Calculations on cubic Hf₃PSe₃ [#221] with r²SCAN+rVV10 yield a magnetic moment per atom of 0.00 μB per atom.

With BLYP, we obtain for cubic Mo₆CoCu [#200] (remark: doubtful) a largest single-site spin moment (m_max) of 0.414 μB.